Within r²SCAN+D4 with independent particles and HSE06's gap, at long wavelengths, SbSiTe3 (R-3) is found to have a long-wave birefringence by independent particles of 0.441 and a long-wave refractive index by independent particles of 3.99.
Cu2BeSiTe4 (I-42m) was studied in r²SCAN with independent particles and HSE06's gap, at long wavelengths, where its long-wave birefringence by independent particles equals 0.091 and its long-wave refractive index by independent particles equals 3.06.
Zn4Ga2Te5 (I4_1/amd) was studied in r²SCAN+rVV10 with independent particles and HSE06's gap, at long wavelengths, where its long-wave birefringence by independent particles equals 0.087 and its long-wave refractive index by independent particles equals 2.98.
Within r²SCAN+rVV10 with independent particles and HSE06's gap, at long wavelengths, LiCuB3N3I2 (P2) is found to have a long-wave birefringence by independent particles of 0.118 and a long-wave refractive index by independent particles of 1.95.